DFT results

crystal & symmetry & functional & result \\
\hline
rhombohedral Sr$_{7}$CaP$_{4}$ & R3m, no. 160 & r²SCAN+SOC & conventional cell volume (hexagonal axes) 1509 Å³; number of formula units Z 3 \\
tetragonal ZnCuTe$_{2}$ & P4/mmm, no. 123 & GGA-PBEsol & conventional cell volume (4 atoms) 84.45 Å³ \\
Zr2NiIr3 & R-3m & mBEEF & conventional cell volume (hexagonal axes, Z = 3) 279.4 Å³; volume per atom 15.52 Å³ \\
monoclinic ZnMoS$_{4}$ & P2/c, no. 13 & optB88-vdW & conventional cell volume (Z = 2) 249.6 Å³ \\
hexagonal Ba$_{2}$Zn$_{2}$GeSi & P$\bar{6}$m2, no. 187 & r²SCAN & conventional cell volume 163.6 Å³; number of atoms in the cell 6 \\
Ni2SeO4 & P4122 & PBE+U & conventional cell volume 324.5 Å³; number of atoms in the cell 28 \\
cubic lanthanum hexaboride (LaB$_{6}$) & Pm$\bar{3}$m, no. 221 & MACE-MPA-0 (machine-learned potential) & conventional cell volume (7 atoms) 72.81 Å³; volume per atom 10.40 Å³ \\
NbPt2 & Immm & r²SCAN+rVV10 & conventional cell volume 94.01 Å³; number of atoms in the cell 6 \\
Na6Li2Hg & I4/mmm & r²SCAN & conventional cell volume (54 atoms) 1640 Å³; volume per atom 30.37 Å³ \\
monoclinic Cs$_{2}$MgGeTe$_{4}$ & C2, no. 5 & r²SCAN+rVV10 & conventional cell volume (Z = 2) 652.0 Å³ \\
tetragonal Cd$_{2}$SeTe & P$\bar{4}$m2, no. 115 & rev-vdW-DF2 & conventional cell volume (4 atoms) 131.2 Å³; volume per atom 32.81 Å³ \\
monoclinic Hf$_{2}$Zr$_{2}$Se$_{4}$STe$_{3}$ & Pm, no. 6 & optPBE-vdW & conventional cell volume 342.1 Å³; number of formula units Z 1 \\
trigonal CrRuCl$_{6}$ & P$\bar{3}$1m, no. 162 & r²SCAN+U & conventional cell volume (Z = 1) 204.8 Å³ \\
WMo3O8 & Immm & GGA-PBEsol & conventional cell volume 262.1 Å³; number of atoms in the cell 24; volume per atom 10.92 Å³ \\
orthorhombic NiCo$_{3}$Si$_{8}$ & Cmmm, no. 65 & PET-OMat-S (machine-learned potential) & conventional cell volume (24 atoms) 308.4 Å³ \\
tetragonal Cu$_{2}$Sn & P4/nmm, no. 129 & r²SCAN+SOC & conventional cell volume (6 atoms) 94.03 Å³ \\